## Hg4MgTe5 [R3m]
r2SCAN results
cell volume V (hexagonal axes): 1055 Å³
number of formula units Z: 3
volume per atom: 35.16 Å³

## InLa5Sn3 [P63/mcm]
r2SCAN results
cell volume V (18 atoms): 579.2 Å³